rhombohedral YScTeSe [R3m] | r2SCAN | plasmonic quality factor −ε_1/ε_2 at 633 nm: 0.45 | α_s (opaque sample): 52 % | visible light transmittance of a 10 nm film: 55 % | bandwidth of hyperbolic dispersion: 0.00 eV | average imaginary part of the interband relative permittivity (800–2500 nm): 34
Sr3Ir4Zn4 [I-43m] | r2SCAN | plasmonic quality factor −ε_1/ε_2 at 633 nm: 0.53 | α_s (opaque sample): 38 % | visible light transmittance of a 10 nm film: 30 % | average imaginary part of the interband relative permittivity (800–2500 nm): 43
Ca5Ga2 [Ibam] | r2SCAN | plasmonic quality factor −ε_1/ε_2 at 633 nm: 0.29 | α_s (opaque sample): 43 % | visible light transmittance of a 10 nm film: 29 % | bandwidth of hyperbolic dispersion: 0.00 eV | average imaginary part of the interband relative permittivity (800–2500 nm): 30